Simulation summary

We ran r2SCAN on BaSrNbO$_{4}$ (No. 107) and found that its conventional cell volume (Z = 2) is 215.0 Å³.

We ran r2SCAN on SrMg$_{2}$Ta$_{2}$O$_{8}$ (No. 160) and found that its conventional cell volume (hexagonal axes, 39 atoms) is 543.7 Å³.

When Pb$_{2}$ZnO$_{3}$ (No. 164) is calculated with PBEsol, the conventional cell volume is 87.30 Å³, the number of atoms in the cell is 6 and the volume per atom is 14.55 Å³.

We ran r²SCAN+rVV10 on Na$_{2}$LaPt$_{2}$ (No. 164) and found that its conventional cell volume is 122.6 Å³ and its number of formula units Z is 1.

When AuAg$_{3}$In$_{2}$ (No. 6) is calculated with PET-OMat-S (machine-learned potential), the conventional cell volume (6 atoms) is 117.2 Å³.

We ran PET-OMAD-S (machine-learned potential) on Pb2SSe (P4/mmm) and found that its conventional cell volume is 108.5 Å³ and its number of atoms in the cell is 4.

When HfMoTe$_{4}$ (No. 3) is calculated with rVV10, the conventional cell volume is 172.9 Å³ and the number of formula units Z is 1.

We ran r2SCAN on Cu2MnSn (Fm-3m) and found that its conventional cell volume (Z = 4) is 238.4 Å³.